First-principles data

r²SCAN predicts that Ba2TiVS6 (space group C2/m) has a total spin moment per formula unit of 1.0 μB.
r2SCAN+rVV10 gives Cu$_2$Se (space group R$\bar{3}$m) a total spin moment per formula unit of 0.00 μB.
r²SCAN predicts that K4SrU3O12 (space group Im-3m) has a total spin moment per formula unit of 0.00 μB.
r²SCAN gives tetragonal YOF (space group P4/nmm) a total spin moment per formula unit of 0.00 μB.